Compound; Symmetry; Case; Functional; Remark; Result
orthorhombic In2AgBa; #63; -; DFT-r2SCAN; -; "Bader partial charge averaged over Ba sites 1.24 e; Bader partial charge averaged over Ag sites -0.69 e; Bader partial charge averaged over In sites -0.27 e"
Co2Si-type SnPd2; -; -; DFT-r2SCAN; -; bulk elastic modulus 144 GPa
orthorhombic ordered Mg0.5Zn0.5O; #26; (100) facet, top layer ZnO, then MgO, from the bulk band edges; DFT-r2SCAN; -; surface ionisation energy 6.85 eV
orthorhombic PdKRbCl4; #47; -; DFT-r2SCAN; -; formation energy from the elements -1.63 eV atom⁻¹
hexagonal Zr3N2S; #194; Br dopant on a S site (BrS), site fraction 1/6; rMS-RPBEl; doubtful: it includes the strain energy of another functional's geometry; substitution energy E_sub 2.43 eV
tetragonal AlRh5Sc2B2; #127; -; DFT-r2SCAN; -; "L* 75; a* (CIELAB colour) -1; color parameter b* 5; C* (CIELAB color) 5"
orthorhombic In7Cu5Y; #44; -; DFT-r2SCAN; -; "per-atom electron population of the occupied In(5p) states 2.3; occupied In 5p band center relative to the Fermi level -3.85 eV"
orthorhombic Ti2HgO5; #63; -; DFT-HSE06; without LO-TO splitting; maximum zone-center phonon frequency (no LO-TO splitting) 982 1/cm